r2SCAN meta-GGA predicts that Na2Au3Si2 (space group C2/m) has a worst-axis resistivity scaling figure of merit ρ_0 × λ of 45.5 ×10⁻¹⁶ Ω m². r2SCAN meta-GGA predicts that Cu5Zn4Al (space group P4/mmm) has a worst-axis resistivity scaling figure of merit ρ_0 × λ of 10.1 ×10⁻¹⁶ Ω m². r2SCAN meta-GGA predicts that the Ni-Ir-Zn compound Ni3IrZn4 (space group Pmmm) has a worst-axis resistivity scaling figure of merit ρ_0 × λ of 19.1 ×10⁻¹⁶ Ω m². r2SCAN meta-GGA gives the Sc-Mg-Rh-Zn compound Sc4MgRh2Zn (space group R-3m) a worst-axis resistivity scaling figure of merit ρ_0 × λ of 16.1 ×10⁻¹⁶ Ω m².